Ti2Co in No. 139, (1 0 1)-oriented surface, 11.3 Å film; BLYP (remark: doubtful: it includes the strain energy of another functional's geometry); specific surface energy: 1.85 J m⁻²
Y3PdAg2 in No. 164, (11-20)-oriented surface, 7.5 Å film; DFT-HSE06 (remark: doubtful: it includes the strain energy of another functional's geometry); specific surface energy: 1.05 J m⁻²
RaAgPoF in No. 129, (1 0 0)-oriented surface, 4.7 Å film; DFT-r2SCAN; specific surface energy: 0.38 J m⁻²
Sr3P4 in No. 43, (0 1 0)-oriented surface; r2SCAN+rVV10; specific surface energy: 0.73 J m⁻²
AgIn3As2S2 in No. 115, (0 0 1)-oriented surface; r2SCAN+rVV10; specific surface energy: 0.37 J m⁻²
V5Al4 in No. 139, (1 1 0)-oriented surface, 6.1 Å film; DFT-r2SCAN; specific surface energy: 1.84 J m⁻²
Mg4NiRh3 in No. 166, (0001)-oriented surface, no spin; DFT-r2SCAN; specific surface energy: 1.73 J m⁻²
SnBr2 in No. 176, (0001)-oriented surface, 8.8 Å film; DFT-PBEsol; specific surface energy: 0.14 J m⁻²
AuSnSb2 in No. 65, (1 0 0)-oriented surface, 11.8 Å film; WC (remark: doubtful: it includes the strain energy of another functional's geometry); specific surface energy: 0.32 J m⁻²
Sc2CuAu3 in No. 99, (1 0 0)-oriented surface, a half layer of ScCuAu termination above ScAu2; DFT-r2SCAN; specific surface energy: 1.69 J m⁻²
CuSiO3 in No. 189, (21-30)-oriented surface; r2SCAN+U+rVV10; specific surface energy: 0.28 J m⁻²
Sr2NiTeO6 in Fm-3m, (110) surface, ending in 2 O over Sr2NiTeO2; r2SCAN+U; specific surface energy: 1.30 J m⁻²